Simulation summary

crystal & space group & case & expt. & method & result \\
\hline
tetragonal Au2BaSe2 & I41/amd & - & - & r²SCAN & formation energy from the elements -1.02 eV/atom \\
monoclinic MnNiF4 & P21/c & - & - & r2SCAN+U & maximum atomic magnetic moment μ_max 4.24 μB; μ_0M 0.00 T; min(E_non-FM) − E_FM -23 meV per magnetic atom \\
triclinic AlSO2Cl3 & P-1 & - & - & r2SCAN+D4 & electric field gradient V_zz at the Cl site 32.08 10²¹ V/m²; chlorine quadrupole asymmetry parameter 0.01; chlorine-35 nuclear quadrupole resonance (NQR) frequency 31.69 MHz; C_Q(³⁵Cl) 63.38 MHz \\
monoclinic Cs4As3Cl3 & Cm & under biaxial strain of +2% in the (001) plane & - & HSE06@PBE & calculated E_g 1.02 eV \\
orthorhombic PtYSi2 & Immm & - & - & r²SCAN & total magnetic moment per atom 0.00 μB/atom \\
tetragonal MnCuF4 & I4/mcm & - & - & r2SCAN+rVV10 & calculated lowest direct bandgap 1.11 eV \\
rhombohedral Bi2PbPo2Te2 & R-3m & - & - & HSE & calculated lowest direct bandgap 0.57 eV \\
triclinic Na2SiTe4 & P-1 & - & - & r2SCAN+rVV10 & calculated density 4.05 g/cm^3; cohesive energy E_c 2.97 eV/atom \\
trigonal diniobium carbide & P-3m1 & at 3 GPa & - & DFT-LDA & average volume per atom 13.5 Å³/atom \\
BiSb3Se2Te4 & Cm & sheet, 1 layer & - & PET-MAD-S 1.6+D3(BJ) (machine-learned potential) & cleavage energy E_cl 0.35 J/m² \\
tetragonal TaSiC2 & P-4m2 & - & - & rSCAN & electronic density of states near the Fermi level (within about 0.2 eV) 0.499 states/eV per atom; average v_F 4.102 10⁵ m/s \\
cubic Au3Fe4CaO12 & Im-3 & double counting: following, kelvin: 600 & - & PBEsol+DMFT at 600 K, paramagnetic & DMFT gap in the paramagnetic phase 0.0 eV; largest persistent on-site moment along one axis in the paramagnetic DMFT solution 4.5 μB; largest DMFT instantaneous on-site magnetic moment (z component) 4.53 μB \\
orthorhombic Li4BeO4 & Cmcm & - & - & HSE & average volume per atom 8.2 Å³/atom \\
tetragonal ZnPt3Ni2H2 & P4/mmm & - & - & GGA-PBE & formation energy from the elements -0.12 eV/atom \\
orthorhombic VTaN2 & Pmm2 & - & - & r²SCAN & calculated density 11.10 g/cm^3; mean nearest-neighbour (NN) spacing 2.137 Å; cell parameter a 2.776 Å; b lattice parameter 2.857 Å; c lattice constant 4.900 Å; mean distance between the vanadium site and the 6 closest atoms 2.133 Å \\
LaMnCuGe2 & P4/nmm & - & - & r²SCAN & formation energy from the elements -0.62 eV/atom \\
AuAgIn & F-43m & - & - & PET-MAD-S 1.6 (machine-learned potential) & polycrystalline shear modulus in the Voigt-Reuss-Hill approximation 2.53 GPa; Young's modulus E in the Hill approximation 7.50 GPa; c11 80.89 GPa; c12 74.61 GPa; c44 2.19 GPa; ν_H 0.484 \\
trigonal Re2Nb & P-3m1 & - & - & r²SCAN & average volume per atom 15.7 Å³/atom \\
rock-salt lithium iodide & - & +2% axial strain in the [001] direction & unstrained LiI (NaCl structure, Fm-3m): band gap 6.1 eV & GW (G0W0 from PBE) & calculated smallest direct gap 6.160 eV \\
Cs4ZnP2 & R-3m & - & - & HSE & calculated E_g 1.60 eV \\
monoclinic HfNiS2 & P21/m & - & - & r²SCAN & average volume per atom 16.9 Å³/atom \\
LuPtIn & P-62m & - & - & r²SCAN & calculated density 12.93 g/cm^3; cohesive energy E_c 5.22 eV/atom; density of states at the Fermi energy 0.67 per eV per atom \\
monoclinic GaBiCs2Br6 & C2/m & - & - & rev-vdW-DF2 & average volume per atom 38.0 Å³/atom \\
monoclinic Au2RbBr7 & C2/c & - & - & HSE & calculated E_g 1.40 eV \\
CuAu-I AlGaAs2 & - & - & - & HSE06@PBE & calculated E_g 1.78 eV \\
tetragonal Cu5La2O8 & P4/mmm & - & - & a learned potential, which relaxed it where DFT didn't & V (MLIP-relaxed) 13.84 Å³/atom; MLIP formation energy of the MLIP-relaxed structure -1.556 eV/atom; energy above hull after MLIP-only relaxation 217 meV/atom \\
cubic PbGe & F-43m & - & - & PET-OMAD-S (machine-learned potential) & speed of sound (longitudinal, polycrystalline) 2.687 km s⁻¹; speed of sound (shear waves, polycrystal) 1.199 km s⁻¹; Debye characteristic temperature from elastic data 127.4 K \\
monoclinic FeCoNaO4 & Pc & - & - & r2SCAN+U & calculated density 4.36 g/cm^3; energy above the convex hull of competing phases 58 meV/atom \\
orthorhombic PtMnGe & Pnma & - & - & r²SCAN & calculated density 11.04 g/cm^3; energy above the convex hull of competing phases 21 meV/atom; cohesive energy E_c 4.75 eV/atom; density of states at the Fermi energy 0.29 per eV per atom \\
tetragonal RaTeI & P4bm & - & - & r2SCAN+rVV10 & calculated density 6.35 g/cm^3; energy above the convex hull of competing phases -3 meV/atom; cohesive energy E_c 3.59 eV/atom \\
K4ZnAs2 & R-3m & +1% biaxial strain in the (0001) plane & - & HSE06@PBE & calculated E_g 1.35 eV \\
FeGaCl6 & P2/c & - & - & r2SCAN+U & calculated E_g 1.76 eV \\